Computed values

Compound  Symmetry  Theory  Result
ZnInAsTe  Pmn2₁  r2SCAN+rVV10  volume of the unit cell (8 atoms) 225.1 Å³
HoCoNi₂B₂  Cmmm  LDA  volume of the unit cell (Z = 2) 123.8 Å³